Simulation summary

Q: What does r²SCAN give for ScZr2Mg (space group I-4m2)?
A: The resistivity ρ at 300 K is 92 μΩ-cm.